Simulation summary

With r2SCAN with HSE06 band edges, we obtain for an aluminum dopant on a tin site in AgSnO₅P (C2/c, #15) (remark: further charges may be stable) a zero phonon line (electron capture at charge 0) of 1.69 eV, a relaxation energy (electron capture at charge 0) of 0.98 eV, a mean phonon energy (electron capture at charge 0) of 64 meV, a lower bound on the Huang Rhys factor (electron capture at charge 0) of 15.3, a classical barrier to nonradiative capture (electron capture at charge 0) of 0.13 eV and an emission peak if radiative (electron capture at charge 0) of 0.71 eV.